{"compound": "MoO6V3", "space_group": "R3", "method": "derived from displacements and Berry phases for the dielectric response (r2SCAN+U)", "ω_min of the polar optical modes [cm-1]": 230}